At the r²SCAN level, TaCrAgS4 (#74) shows a cell volume (28 atoms) of 550.8 Å³.